Calculated properties

1. Ca₇YIr₂ (No. 227): PBE E_form -0.13 eV per atom
2. NaZnGa (No. 74): r2SCAN E_form -0.10 eV per atom
3. Mn₄GeS₈ (No. 22): r2SCAN E_form -0.73 eV per atom
4. Ag₃Mo₂O₈ (No. 2): r2SCAN E_form -1.37 eV per atom
5. RuPo2 (P21/m): r2SCAN+rVV10 E_form -0.04 eV per atom
6. 2H-SiC (No. 186), hexagonal wurtzite as starting point: LDA (remark: doubtful: it includes the strain energy of another functional's geometry) E_form -0.29 eV per atom [experiment: SiC (phase not stated): formation enthalpy -65.3 kJ/mol (298 K)]
7. ZnSe (Fm-3m): LDA E_form -0.41 eV per atom [experiment: ZnSe (F-43m): formation enthalpy -0.846 eV/atom]
8. Rb₂KSiHS₃ (No. 8): LDA E_form -1.05 eV per atom
9. Ba₂AuH₂ (No. 139): r2SCAN E_form -0.64 eV per atom
10. Rh₂CuAl (No. 25): r2SCAN E_form -0.42 eV per atom
11. Co₂U₅Ge₂N₈ (No. 139): PBE E_form -1.08 eV per atom
12. Ca₂MgMoO₆ (No. 146): r2SCANh E_form -2.80 eV per atom
13. Li5Ga2Al3O10 (R3m): r2SCAN E_form -2.63 eV per atom
14. Sr₄SiI₄ (No. 12): r2SCAN+rVV10 E_form -1.51 eV per atom
15. Pd3As5Br21 (P-1): r2SCAN+rVV10 E_form -0.43 eV per atom
16. Bi₂Sn₂Te₅ (No. 164): r2SCAN+rVV10 E_form -0.28 eV per atom
17. Be₂ScF₇ (No. 15): PBE0 E_form -3.72 eV per atom
18. chalcopyrite ZnSiAs₂: r2SCANh E_form -0.30 eV per atom [experiment: formation enthalpy -92.9 kJ/mol]
19. CsAu3Se2 (P-3m1): WC (remark: doubtful: it includes the strain energy of another functional's geometry) E_form -0.39 eV per atom
20. YNi₂B₂C (No. 139): PBE (remark: doubtful: it includes the strain energy of another functional's geometry) E_form -0.53 eV per atom
21. TaW2Mo (Pmmm): PET-OMAD-S (machine-learned potential) E_form -0.09 eV per atom
22. LaAlF₆ (No. 225): r2SCAN E_form -4.10 eV per atom
23. NiPd₂Be₃ (No. 123): PBEsol E_form -0.57 eV per atom
24. Pm2AuZn (P4/mmm): r2SCAN E_form -0.62 eV per atom